{"formula": "CaGa2Sr3", "sg": "P4/mmm, tetragonal", "xc": "DFT-LDA", "conventional cell volume [Å³]": 192.2, "number of atoms in the cell": 6}
{"formula": "Pb2S2SeSn", "sg": "Cm, monoclinic", "xc": "GGA-PBE", "conventional cell volume (Z = 2) [Å³]": 330.0}
{"formula": "ILaSn", "sg": "P4/nmm, tetragonal", "xc": "r2SCAN+rVV10", "conventional cell volume [Å³]": 193.1, "number of atoms in the cell": 6}
{"formula": "AuGe2Pd", "sg": "Pmn21, orthorhombic", "xc": "GGA-PBE", "conventional cell volume (8 atoms) [Å³]": 146.3, "volume per atom [Å³]": 18.29}
{"formula": "P2SnZn", "sg": "Fdd2, orthorhombic", "xc": "rev-vdW-DF2", "conventional cell volume [Å³]": 749.7, "number of formula units Z": 8, "volume per atom [Å³]": 23.43}
{"formula": "N-phase NaNbO3", "xc": "HSEsol", "conventional cell volume (hexagonal axes, Z = 6) [Å³]": 350.1}
{"formula": "C4GeSi3Sn2", "sg": "R3m, rhombohedral", "xc": "rev-vdW-DF2", "conventional cell volume (hexagonal axes) [Å³]": 445.0, "number of atoms in the cell": 30, "volume per atom [Å³]": 14.83}
{"formula": "AgInGa5", "sg": "P4/mmm", "xc": "PET-MAD-S 1.6 (machine-learned potential)", "conventional cell volume [Å³]": 137.5, "number of atoms in the cell": 7}
{"formula": "CaF2", "sg": "Fm-3m, cubic", "xc": "GGA-PBEsol", "conventional cell volume [Å³]": 159.1, "number of atoms in the cell": 12, "volume per atom [Å³]": 13.26}
{"formula": "CaWO4", "sg": "I41/a", "xc": "PET-MAD-S 1.6 (machine-learned potential)", "conventional cell volume (Z = 4) [Å³]": 312.7, "volume per atom [Å³]": 13.03}
{"formula": "C6H12CaO12S2", "sg": "P-1, triclinic", "xc": "r2SCAN+rVV10", "conventional cell volume [Å³]": 680.5, "number of formula units Z": 2}
{"formula": "AuSnY", "sg": "P63mc, hexagonal", "xc": "r2SCAN meta-GGA", "conventional cell volume [Å³]": 141.2, "number of formula units Z": 2}
{"formula": "LaB6", "sg": "Pm-3m", "xc": "optB88-vdW", "conventional cell volume [Å³]": 71.75, "number of formula units Z": 1}
{"formula": "AgCo", "sg": "R-3m, rhombohedral", "xc": "GGA-PBE", "conventional cell volume (hexagonal axes, Z = 3) [Å³]": 87.43}
{"formula": "Mo9W", "sg": "P4/mmm, tetragonal", "xc": "EAM (force field)", "conventional cell volume [Å³]": 156.8, "number of formula units Z": 1, "volume per atom [Å³]": 15.68}
{"formula": "Al2LaLuO6", "sg": "I-42m, tetragonal", "xc": "GGA-PBE", "conventional cell volume [Å³]": 213.3, "number of atoms in the cell": 20, "volume per atom [Å³]": 10.67}